{"formula": "Gd2Ni2Cl", "sg": "P-6m2", "xc": "HSE06", "calculated energy gap [eV]": 0.00}
{"formula": "Ga₄B₂As₃Sb₃", "sg": "P3m1", "case": "(0001) plane strained biaxially by +1.5%", "xc": "MACE-MPA-0 (machine-learned potential)", "lowest ω_opt(Γ) (< 0 if imaginary) [1/cm]": 29.12}
{"formula": "SrGeMoO5", "sg": "C2/c", "xc": "HSE06", "calculated energy gap [eV]": 1.27}
{"formula": "BaBiAlS₄", "sg": "C2/m", "xc": "PBEsol", "calculated energy gap [eV]": 1.35}
{"formula": "zinc blende gallium(III) arsenide", "sg": "F4̄3m", "case": "arsenic-on-gallium antisite adjacent to a gallium monovacancy (As_{Ga}–V_{Ga})", "xc": "HSE06", "remark": "As_Ga–v_Ga(+1) can rearrange into a lower defect; As_Ga–v_Ga can rearrange into a lower defect; v_Ga can rearrange into a lower defect", "complex binding energy for Fermi energy at the valence band edge (positive means attraction) [eV]": 0.70}
{"formula": "Ba₃SnS₄", "sg": "Pmm2", "xc": "r2SCAN+rVV10", "hydrostatic bulk modulus [GPa]": 36.0}
{"formula": "C₉H₁₄Cl₂OTi", "sg": "P2₁", "xc": "r2SCAN+rVV10", "mean atomic volume [Å^3/atom]": 9.8}
{"formula": "protactinium carbide", "sg": "P6₃/mmc", "xc": "Eliashberg theory (on r2SCAN's linear response, with PBEsol's spin-orbit correction)", "electronic heat capacity coefficient calculated with r2SCAN, after any correction for spin-orbit interaction [mJ/(mol K²)]": 4.34, "r2SCAN superconducting critical temperature from the anisotropic Eliashberg equations with any spin–orbit coupling (SOC) correction applied [K]": 0.0, "EPC constant λ": 0.32, "superconducting critical temperature Tc (isotropic Migdal–Eliashberg, r2SCAN, with any spin–orbit coupling correction) [K]": 0.0, "λ⟨ω²⟩ (r2SCAN, with any SOC correction) [meV²]": 355, "ωln [meV]": 24.0}
{"formula": "zinc blende gallium(III) phosphide", "case": "oxygen substituting for phosphorus adjacent to oxygen substituting for phosphorus (O_{P}–O_{P})", "xc": "HSE06", "remark": "the host may rearrange around O_P–O_P(0)", "complex binding energy for Fermi energy at mid-gap (positive means attraction) [eV]": 0.99, "complex binding energy for neutral defects (positive means attraction) [eV]": 1.52}
{"formula": "CuMgCoF₆", "sg": "C2/c", "xc": "r2SCAN+U", "average Cu vibrational frequency ωav [1/cm]": 201, "average Mg vibrational frequency ωav [1/cm]": 345, "average Co vibrational frequency ωav [1/cm]": 222, "average F vibrational frequency ωav [1/cm]": 301}
{"formula": "UNi₂Al₃", "sg": "Cmmm", "case": "neutral aluminum monovacancy (V_{Al}) (site 1 of 2), 36-atom host supercell", "xc": "PBEsol", "near-Fermi-level density of states (DOS, window half-width ≈ 0.4 eV) [states/eV per atom]": 1.192, "M_tot per cell [Bohr magnetons]": 0.000, "maximum local spin moment [Bohr magnetons]": 1.476}
{"formula": "Ta₂W₃Ru₄", "sg": "P3̄m1", "xc": "AM05", "remark": "doubtful", "near-Fermi-level density of states (DOS, window half-width ≈ 0.2 eV) [states/eV per atom]": 1.123}